Crystal  Space group  Functional  Result
TiCuAg  I4mm  DFT (r2SCAN)  volume of the conventional unit cell 90.34 Å³; number of atoms in the cell 6
S1 Se1 Sn4 Te6 Zn4  P-1  PET-MAD-S 1.6 (machine-learned potential)  volume of the conventional unit cell 429.8 Å³; number of formula units Z 1
C26H24CoN2O12  P-1  r2SCAN+rVV10  volume of the conventional unit cell 621.4 Å³; number of atoms in the cell 65
Mg2SnGeAs4  I-4  DFT-PBEsol  volume of the conventional unit cell (16 atoms) 417.5 Å³